## Al2O3-ZnO glass (molar ratio 47.1:52.9)
r2SCAN+rVV10 results
remark: a learned potential made the glass
ρ: 3.836 g/cc
Young modulus: 115.505 GPa
mean cation coordination number: 4.271
average distance between bonded atoms: 1.855 Å
ΔE_f: -2.702 eV/atom

## tetragonal Bi2 Cl1 O4 Pr1 (No. 123), electrons as charge carriers
HSE06 results
Seebeck coefficient at 600 K and a carrier concentration of 1e+18 cm⁻³: -437 μV/K
Seebeck coefficient at 600 K and a carrier concentration of 1e+19 cm⁻³: -244 μV/K
Seebeck coefficient at 600 K and a carrier concentration of 1e+20 cm⁻³: -89 μV/K

## tetragonal Al2 Ni1 Pt1 (No. 123)
vdW-DF2 results
V/N: 14.4 Å3/atom

## monoclinic Al4 Ca1 O7 (No. 15), magnesium-for-aluminum substitution, site 8f at 0.12 0.44 0.74
r2SCAN with HSE06 band edges results
remark: further charges may be stable
ZPL of the conduction-band-to-defect transition (initial charge state 0): 3.95 eV
relaxation energy for electron capture in charge state 0: 1.64 eV
average phonon energy for electron capture in charge state 0: 66 meV
lower-bound Huang-Rhys factor for capture of an electron by the defect with charge 0: 25.0
classical electron capture barrier ΔE_b (initial charge 0): 0.82 eV
peak emission energy E_em for electron capture at charge 0 (if radiative): 2.32 eV

## cubic Mg1 O8 Ti4 (No. 216)
r²SCAN results
V/N: 11.5 Å3/atom

## tetragonal Cs5 H1 I4 (No. 79)
r2SCAN+rVV10 results
⟨V_Bader⟩(Cs): 42.9 Å3
⟨V_Bader⟩(H): 27.3 Å3
⟨V_Bader⟩(I): 63.0 Å3

## ilmenite-type CaSnO3, temperature: 300, mass of: Ca, mass: 65.4
Boltzmann equation in r2SCAN, with Ca's mass set to 65.4 results
r2SCAN Boltzmann-transport lattice thermal conductivity κ_lat at room temperature, averaged over x, y and z, with the mass of one element artificially changed: 11.58 W/mK
maximum directional κ_L at room temperature from the r2SCAN phonon Boltzmann transport equation with one element's mass modified: 12.79 W/mK
smallest principal component of the lattice thermal conductivity tensor at room temperature from the Boltzmann transport equation with r²SCAN and a modified mass for one element: 9.14 W/mK
r2SCAN-BTE phonon thermal conductivity anisotropy factor (highest/lowest direction) at room temperature after changing the atomic mass of one element: 1.40
direction-averaged κ_L at room temperature without isotope scattering (r2SCAN phonon BTE, modified atomic mass for one element): 11.75 W/mK
mean phonon Γ/ω at room temperature (r2SCAN BTE, atomic mass of one species altered): 1.52 %

## Y6MnTe2 (P-62m)
r2SCAN+rVV10 results
Y spin moment magnitude (with SOC): 0.24 μB
Mn spin moment magnitude (with SOC): 3.61 μB
total spin moment (SOC included): 0.28 μB per formula unit

## Sc6AsO12 (R-3)
r²SCAN results
theoretical band gap of the insulating spin channel: 4.51 eV

## monoclinic Ca2 P3 Zn2 (No. 12)
r²SCAN results
elastic stiffness C11: 136 GPa
elastic stiffness C12: 27.8 GPa
elastic stiffness C13: 34.7 GPa
elastic stiffness C22: 149 GPa
elastic stiffness C23: 41.1 GPa
elastic stiffness C33: 129 GPa

## monoclinic C2 Cs1 O2 (No. 12), +2.4% uniaxial strain along [010], other dimensions held
HSE06+BSE results
E_b^exc of the direct-exciton ground state: 2.985 eV

## rhombohedral Al1 In6 P5 Sb2 (No. 160), sulfur-for-phosphorus substitution (site 2 of 5), 5% S
r2SCAN+rVV10 results
theoretical highest occupied to lowest unoccupied eigenvalue gap: 0.000 eV